Simulation summary

DFT (r2SCAN) gives TiIr2Al3 (Pmc21) a product of resistivity and electron mean free path along the least favourable axis of 177 ×10⁻¹⁶ Ω m².

DFT (r2SCAN) gives Zr5Ru (P4/mmm) a product of resistivity and electron mean free path along the least favourable axis of 31.3 ×10⁻¹⁶ Ω m².